DFT results

compound, space group, system, theory, remark, result
trigonal NpNaCsBr6, P-31c, -, r2SCAN+rVV10, -, closest Np–Br contact distance 2.77 Å; closest Na–Br contact distance 2.92 Å; closest Cs–Br contact distance 3.56 Å
triclinic C10H8ClN3O2Zn, P-1, -, r2SCAN+rVV10, -, average volume per atom 10.3 A^3/atom
orthorhombic SnSr2BaO5, Immm, -, r²SCAN, -, second-order elastic constant C44 52.0 GPa; second-order elastic constant C55 61.2 GPa; second-order elastic constant C66 25.8 GPa
orthorhombic lanthanum yttrium oxide, Pnma, "(100) facet, 9.1 Å film", vdW-DF-cx, doubtful: it includes the strain energy of another functional's geometry, surface energy σ 1.30 J/m2
rhombohedral CeFrS2, R-3m, -, r2SCAN+rVV10, -, net magnetization 0.25 μB/atom
triclinic Cs4Te2Se3S, P1, (110) facet, r2SCAN+rVV10, -, surface energy σ 0.34 J/m2
monoclinic Pd3Te4, C2/m, -, r²SCAN, -, mass density 8.33 g/cm³; decomposition energy (negative if stable) 12 meV per atom; E_coh per atom 3.40 eV/atom; density of states at the Fermi energy 0.44 per eV per atom
Ra2LuCmO6, Fm-3m, -, r²SCAN, -, calculated fundamental gap including spin–orbit effects 0.00 eV
trigonal Sn2Ca, P-3m1, +3% uniaxial strain along [11-20], PET-OMat-S (machine-learned potential), -, lowest optical-branch frequency at the BZ center (negative for an imaginary mode) 118.7 cm^-1
trigonal LiSi2N3, P31, -, G0W0 from r2SCAN, -, calculated G0W0+SOC direct band gap 7.44 eV; calculated G₀W₀+SOC gap difference E_g(direct) − E_g(fundamental) 0.00 eV
orthorhombic Pt6Pd5V, Immm, -, r²SCAN, -, abs(m_spin) on V (SOC) 0.49 μ_B; total spin magnetic moment with spin-orbit coupling 0.28 μB per formula unit
BaSrTi2O6, P4/mmm, "neutral Ba vacancy, Ba-rich", r²SCAN, -, defect formation energy without geometry optimisation 10.18 eV; total magnetic moment change ΔM 0.0 μ_B